Simulation summary

Task: estimate the DFT (r2SCAN) result for Li5Mg4SiAs3 (space group P-42m).
Answer: mass per unit volume 2.64 g/cm^3 and cohesive energy 2.83 eV atom⁻¹

Q: What does DFT-PBEsol give for CsNaAc2O4 (space group P3m1)?
A: The mass per unit volume is 7.08 g/cm^3.